compound	space group	system	functional	κ_l,avg at T = 300 K (r²SCAN) [W m⁻¹ K⁻¹]	300 K lattice thermal conductivity (LTC) in the lowest-κ direction from r2SCAN Boltzmann transport calculations [W m⁻¹ K⁻¹]	lattice thermal conductivity anisotropy ratio κ_max/κ_min at 300 K (BTE, r2SCAN)	average phonon linewidth-to-frequency ratio at 300 K from the Boltzmann transport equation with r2SCAN [%]	ratio of coherence conductivity κ_c to total lattice thermal conductivity κ_L at 300 K (BTE with the r2SCAN functional) [%]
MgZnS2	P-4m2	temperature: 300	Boltzmann equation in r2SCAN	17.6	15.11	1.25	0.96	0.52